Q: What does r2SCAN+rVV10 give for Tl3VSe2S2 in Fmm2?
A: The mean Bader charge (Tl) is 0.59 e, the mean Bader charge (V) is 1.51 e, the mean Bader charge (Se) is -0.79 e and the mean Bader charge (S) is -0.85 e.

Task: estimate the r2SCAN result for Yb2Au3Sn2 in R-3m.
Answer: plasma frequency 2.70 eV, rms Fermi velocity 3.53 ×10⁵ m/s, resistivity times mean free path 25.5 ×10⁻¹⁶ Ω m², lowest plasma frequency 1.96 eV, highest plasma frequency 3.00 eV and resistivity times mean free path along best axis 20.7 ×10⁻¹⁶ Ω m²

Task: estimate the HSE06 result for PuSeI in Pmmn.
Answer: computed band gap 2.1 eV

Task: estimate the r2SCAN+SOC result for Rb2CuF6 in I4/mmm.
Answer: magnetic anisotropy constant -0.22 MJ/m³ and magnetic anisotropy energy -0.21 meV per magnetic atom

Q: What does HSE06 give for rhombohedral B4C?
A: The electronic permittivity is 7.24, the refractive index is 2.69, the birefringence is 0.256, the reflectance below the gap is 0.210 and the electronic polarisability is 5.94 Å³ per formula unit.
When it is measured, the refractive index is 3.19 (at 18500 nm).

Task: estimate the HSE06 result for a (110)-oriented Cu2BeGeTe4 surface in I-4 (top layer CuBeTe2, then CuGeTe2, from the bulk band edges).
Answer: surface ionization energy 5.7 eV

Q: What does r2SCAN give for baddeleyite-type TiO2 in P2_1/c (300 K)?
A: The frequency below which heat is carried (50%) is 133 cm-1 and the frequency below which heat is carried (90%) is 347 cm-1.

Task: estimate the r2SCAN+rVV10 result for Ba5Bi3 in P6_3/mcm (300 K).
Answer: lattice thermal conductivity (a) 0.60 W/(m K), lattice thermal conductivity (b) 0.60 W/(m K) and lattice thermal conductivity (c) 0.43 W/(m K)

Task: estimate the r2SCAN+rVV10 result for glassy 27.4Ga₂O₃-51SnO₂-21.7ZnO (mol%) (remark: a learned potential made the glass).
Answer: density 5.946 g/cm³, Young's modulus 118.829 GPa, mean coordination of the cations 5.103, mean bond length 1.991 Å and formation energy -1.830 eV/atom

Q: What does r2SCAN with HSE06 band edges give for Cl incorporated on the O sublattice (Cl_{O}) in BaAg2O2 in I4_1/amd (equilibrated with the crystal's decomposition phases) (remark: further charges may be stable)?
A: The formation energy with Fermi level at valence band top (charge -1) is 5.61 eV.

Q: What does HSEsol give for Mg4Bi2O in I4/mmm?
A: The computed band gap is 0.3 eV.

Q: What does r2SCAN give for ScZrRuCu in P4mm?
A: The absorption of a small sphere in water (400 to 700 nm) is 15 μm²/μm³ and the absorption of a small sphere in water (700 to 1350 nm) is 5.6 μm²/μm³.

Q: What does r2SCAN+rVV10 with HSE06 band edges give for a Mg self-interstitial (Mg_{i}) in SrMg2Bi2 in P-3m1 (under the most favorable growth conditions for the defect) (remark: further charges may be stable)?
A: The formation energy with Fermi level at valence band top (charge +2) is -0.15 eV, the formation energy with Fermi level at valence band top (charge +1) is 0.30 eV and the formation energy with Fermi level at valence band top (charge 0) is 1.04 eV.

Q: What does r2SCAN give for Cr2Mn3Ga in P4/mmm?
A: The Curie Weiss temperature is -3380 K.

Task: estimate the r2SCAN result for Eu7H12Cl2 in P-6.
Answer: formation energy -1.0 eV/atom

Q: What does Boltzmann equation in PET-MAD, on a structure that the potential relaxed and DFT didn't give for AgAl3Sb2Te2 in P-4m2 (temperature: 300)?
A: The share of the lattice thermal conductivity that is tunnelling between modes at 300 K by the Boltzmann equation in a learned potential is 1.10 %, the share of the heat-carrying phonons' scattering that is by four-phonon collisions at 300 K by the Boltzmann equation in a learned potential is 19.7 %, the free path beyond which half of the heat is carried at 300 K by the Boltzmann equation in a learned potential is 42.2 nm, the lattice thermal conductivity along a at 300 K by the Boltzmann equation in a learned potential is 5.68 W/(m K), the lattice thermal conductivity along b at 300 K by the Boltzmann equation in a learned potential is 5.68 W/(m K) and the lattice thermal conductivity along c at 300 K by the Boltzmann equation in a learned potential is 2.74 W/(m K).

Task: estimate the r2SCAN result for ZnScInS4 in Imma (300 K).
Answer: lattice thermal conductivity within one 100 nm grain (a) 3.1 W/(m K), lattice thermal conductivity within one 100 nm grain (b) 2.5 W/(m K) and lattice thermal conductivity within one 100 nm grain (c) 2.4 W/(m K)

Task: estimate the r2SCAN result for LiMgN in Pnma (600 K).
Answer: lattice thermal conductivity within one 100 nm grain (a) 4.1 W/(m K), lattice thermal conductivity within one 100 nm grain (b) 4.5 W/(m K) and lattice thermal conductivity within one 100 nm grain (c) 4.4 W/(m K)

Q: What does r2SCAN give for FeGeMoO6 in P4_2nm?
A: The mean spins with what they induce (Fe) is 4.69 μB and the mean spins with what they induce (Mo) is 0.76 μB.

Task: estimate the r2SCAN result for CaLa6Mg2 in C2/m.
Answer: states at the Fermi level 0.88 per eV per atom

Task: estimate the r2SCAN+U result for Li4MnCl6F in I-4m2.
Answer: nearest neighbours (Li–F) 1.87 Å, nearest neighbours (Li–Cl) 2.30 Å and nearest neighbours (Mn–Cl) 2.33 Å

Q: What does HSE12s give for Mo3Cu in P2/m (with the lattice vectors of Mo3Ag) (remark: without LO-TO splitting)?
A: The highest zone-center phonon is 213 cm-1.

Q: What does r2SCAN give for M'-type LuTaO4 (300 K)?
A: The frequency below which heat is carried (50%) is 70 cm-1 and the frequency below which heat is carried (90%) is 353 cm-1.

Task: estimate the r2SCAN+rVV10 result for Sr3Zn2As4 in C2/m.
Answer: absorption of a small sphere in water (400 to 700 nm) 4.9 μm²/μm³ and absorption of a small sphere in water (700 to 1350 nm) 1.1 μm²/μm³